Formula; Symmetry; Case; Method; Result
boron monosulfide; P2/m, no. 10; temperature: 300; Boltzmann equation in r2SCAN; "average lattice thermal conductivity at 300 K from the Boltzmann transport equation with r2SCAN 36.31 W/m-K; r2SCAN average phonon linewidth-to-frequency ratio at 300 K 0.4 %"
sodium radium hydride (NaRaH3); Imma, no. 74; -; HSE06 hybrid DFT; calculated bandgap 3.2 eV